DFT results

According to r2SCAN with HSE06 band edges, F on O's site in Sr3Ta6Si4O26 (space group P-62m) (site 3f at 0.78 0 0) (remark: further charges may be stable) has a transition level above valence band (+1/0) of 4.64 eV and a transition level below conduction band (+1/0) of 0.07 eV.
At the r2SCAN meta-GGA level, the (100) surface of Ti2IrO5 (space group C2/m) (9.6 Å film) shows a surface energy of 0.6 J/m2.
According to r2SCAN+rVV10 with HSE06 band edges, cubic silicon(111)/cuprite cuprous oxide (111) has a valence offset (film less substrate) of 0.527 eV and a conduction offset (film less substrate) of -0.309 eV.
At the r2SCAN+rVV10 level, CdI2-type GeI2 (space group P-3m1) (-0.75% biaxial strain in the (0001) plane) (remark: without LO-TO splitting) shows a top optical phonon of 178 cm-1.
At the r2SCAN meta-GGA level, triclinic TaInF<sub>6</sub> (space group P1) (remark: without LO-TO splitting) shows a top optical phonon of 681 cm-1.
According to r2SCAN meta-GGA, tetragonal AlNb<sub>2</sub>Sb<sub>3</sub> (space group P-4m2) has a band centre from the Fermi level (filled shells, Sb 5p) of -3.77 eV.
According to r2SCAN+rVV10, tetragonal In<sub>4</sub>NaI<sub>5</sub> (space group I4/m) has an energy above hull of 55 meV/atom, a cohesive energy of 2.56 eV/atom, a density of 4.73 g/cm³ and a formation energy with spin-orbit coupling of -0.641 eV/atom.
According to MACE-MPA-0 (machine-learned potential), tetragonal GeSe<sub>2</sub> (germanium diselenide) (space group I-42d) (-0.5% equibiaxial strain in (110)) has an energy relative to the unstrained cell of 0.134 meV/atom and a mean in-plane stress, positive in tension of -0.151 GPa.